Calculated properties

DFT-HSE06 predicts that Tb2MnSe4 in Fd-3m (remark: 4f levels left out) has a calculated band gap Eg of 1.94 eV.
DD-r2SCANH predicts that Sr3HoRhO6 in R-3c (remark: 4f levels left out) has a calculated band gap Eg of 4.94 eV.
DFT-HSE06 gives CsNi(CO3)2 in C2/c a calculated band gap Eg of 0.00 eV.
DFT-r2SCAN predicts that GdOs2Si2 in I4/mmm has a calculated band gap Eg of 0.00 eV.
DFT-r2SCAN gives CaSc2Rh3 in P4/mmm a calculated band gap Eg of 0.00 eV.
HSE06+D3 gives TiPt2S3Se3 in P3m1 (+1.6% biaxial strain in the (0001) plane, other dimensions held) a calculated band gap Eg of 0.81 eV.
DFT-HSE06 predicts that K3PdH3 in P42/mnm has a calculated band gap Eg of 2.49 eV.
HSE06+D3 gives tetragonal silver indium disulfide a calculated band gap Eg of 1.56 eV. As measured, AgInS2 (I-42d) has a band gap of 1.88 eV (chalcopyrite, 300 K, direct).